Computed values

CrCo5 intermetallic (space group P4/mmm)
functional: PBEsol+DMFT
max. long-lived d moment (PM state): 0.641 μ_B
max. d-shell μ_inst: 2.021 μ_B
effective mass enhancement: 1.873

Zr6IrGa2 intermetallic (space group P-62m)
functional: r2SCAN
Ga 4p electron count per atom (filled states): 2.5
occupied Ga 4p band centre relative to EF: -1.96 eV

MgHfIrZn intermetallic (space group F-43m)
functional: r2SCAN
Hf 5d electron count per atom (filled states): 3.5
occupied Hf 5d band centre relative to EF: -2.56 eV
Ir 5d electron count per atom (filled states): 8.2
occupied Ir 5d band centre relative to EF: -2.84 eV
Zn 3d electron count per atom (filled states): 9.9
occupied Zn 3d band centre relative to EF: -7.60 eV

Sc6ZrIn3 intermetallic (space group P21/m)
functional: r2SCAN
In 5p electron count per atom (filled states): 2.6
occupied In 5p band centre relative to EF: -2.13 eV

MgCoB4 (space group Pbam)
functional: r2SCAN
CIELAB lightness: 71
redness (a*): 1
CIELAB b*: 2
CIE 1976 a,b chroma: 2

Bi2TeO6 (space group Cmce), under uniaxial strain of -1% in the [010] direction
functional: PBEsol
energy relative to the unstrained structure: 0.540 meV atom⁻¹
uniaxial stress σ (positive in tension): -1.089 GPa

BeCdSi2P4 (space group I-4), Al on Be's site
functional: r2SCAN with HSE06 band edges
E(1+/0) - E_VBM: 2.02 eV
E_CBM - E(1+/0): 0.04 eV

K2Na3SiP3 (space group Pnma), (101) surface, ending in Na over P
functional: r2SCAN+rVV10
filled surface-state level above Ev: 0.44 eV
half the trace of the surface stress tensor (tensile positive): 0.0 N/m

EuZn intermetallic (space group Pm-3m)
functional: r2SCAN+U
average spin moment ms per Eu site including the moments it induces: 7.33 μ_B

Zn2Ge2AsP3 (space group C2)
functional: r2SCAN
index of refraction (polarization at polar angle 12° from z, azimuth 180° from x): 3.320
refractive index for polarisation parallel to the b-axis: 3.325
index of refraction (polarization at polar angle 78° from z, azimuth 0° from x): 3.373

strontium tungsten oxide Sr3W2O9 (space group C2/c), antisite W on the Sr sublattice, 4e site (0, 0.24, 0.25)
functional: r2SCAN with HSE06 band edges
remark: further charges may be stable
unpaired-spin count for q = +4: 0.00
unpaired-spin count for q = +3: 1

Ga2GeSe (space group I-42d), n-type carriers
functional: HSE06 + spin-orbit coupling
maximum PF/τ at room temperature: 9.9 ×10¹⁰ W/(m K² s)
maximum PF/τ at 600 K: 32 ×10¹⁰ W/(m K² s)
maximum PF/τ at 900 K: 62 ×10¹⁰ W/(m K² s)

rubidium potassium bismuth bromide RbK2BiBr6 (space group R3)
functional: r2SCAN+rVV10
mean atomic volume: 39 A^3/atom

LiGaPb2O6 (space group P-31m)
functional: LAK
remark: doubtful: it includes the strain energy of another functional's geometry
E_form: -1.3 eV per atom

lithium tantalum oxide Li2Ta4O11 (space group R-3c)
functional: HSE06
mean atomic volume: 12 A^3/atom

potassium magnesium hydride K2Mg3H8 (space group C2/m)
functional: r2SCAN shifted to the HSE06 gap
refractive index (589 nm, nearly ⊥ bc plane): 1.70
refractive index (589 nm, 8° from c): 1.72
real part of the refractive index for E ∥ b at 589 nm: 1.75

TeAsI (space group C2/m), neutral As vacancy, supercell size: 36 atoms, reference: pure elements
functional: r2SCAN+D3(BJ)
ΔEf: 1.5 eV

VPd5Au2 intermetallic (space group Pbam)
functional: r2SCAN
PDOS(EF) of vanadium 3d orbitals per eV per atom of V: 1.23
PDOS(EF) of palladium 4d orbitals per eV per atom of Pd: 0.40
PDOS(EF) of gold 5d orbitals per eV per atom of Au: 0.11

K3Na(BO3)2 (space group P-3m1)
functional: r2SCAN
energy offset ΔE to the next same-spin valence band: 0.05 eV

Y3CoGe7 (space group Amm2)
functional: r2SCAN
mean atoms-in-molecules (AIM) charge on Y: 1.63 e
mean atoms-in-molecules (AIM) charge on Co: -0.57 e
mean atoms-in-molecules (AIM) charge on Ge: -0.62 e

Y4Bi2TeSe (space group P2/m)
functional: r2SCAN+rVV10
Y 4d electron count per atom (filled states): 2.1
Bi 6s electron count per atom (filled states): 1.6
occupied Bi 6s band centre relative to EF: -11.48 eV
Bi 6p electron count per atom (filled states): 3.9
occupied Bi 6p band centre relative to EF: -2.88 eV
Te 5s electron count per atom (filled states): 1.6

UAsTe (space group I4/mmm), (001) slab, top layer Te, then U
functional: r2SCAN
magnetic moment within the atomic spheres of the uppermost U atoms: 2.30 μ_B

Y2Te4SO14 (space group P-1)
functional: r2SCAN
K/μ: 1.92
P-wave velocity VP: 4.18 km s⁻¹
transverse sound velocity: 2.32 km s⁻¹
average elastic wave velocity vm: 2.58 km s⁻¹
θD: 315 K
κ_min: 0.83 W/(m K)

barium lanthanum nitride BaLaN4 (space group C2)
functional: r2SCAN
PDOS(EF) of barium 5d orbitals per eV per atom of Ba: 0.20
PDOS(EF) of lanthanum 5d orbitals per eV per atom of La: 0.25
PDOS(EF) of lanthanum 4f orbitals per eV per atom of La: 0.27
PDOS(EF) of nitrogen 2p orbitals per eV per atom of N: 0.59

SrZr(PO4)2 (space group P-1), La at the Sr position, at the chemical potential limit most favorable to the defect
functional: r2SCAN with HSE06 band edges
remark: further charges may be stable
energy of formation for net charge +1 with the electron chemical potential at the VBM: -3.34 eV
energy of formation for net charge 0 with the electron chemical potential at the VBM: 1.37 eV

NiCu2 intermetallic (space group Immm)
functional: r2SCAN
theoretical band gap: 0.0 eV

Ag3AsO3 (space group R3c)
functional: PBEsol
hole effective mass (harmonic mean over directions): 1.180 mₑ

Hg5S3Te2 (space group I-4m2)
functional: LDA
minimum optical phonon frequency ω_min at the Γ point (imaginary modes negative): 10.44 cm-1

Nb6Mo5Rh intermetallic (space group Immm)
functional: r2SCAN
interband contribution to ε2 at 0.5 eV: 123
interband contribution to ε2 at 0.75 eV: 70
interband contribution to ε2 at 1 eV: 48
interband contribution to ε2 at 1.25 eV: 43
interband contribution to ε2 at 1.5 eV: 43
interband contribution to ε2 at 2 eV: 30

Ag6Ge2O7 (space group P21), +2% axial strain along [001] at fixed cross-section
functional: HISS
theoretical band gap: 1.9 eV

Sr4SSe3 (space group R-3m)
functional: r2SCAN50+SOC
mean atomic volume: 30 A^3/atom

Al2(CN2)3 (space group R-3c), O on N's site
functional: r2SCAN with HSE06 band edges
remark: further charges may be stable
unpaired-spin count for q = +1: 0.00
unpaired-spin count for q = 0: 1
unpaired-spin count for q = -1: 0.00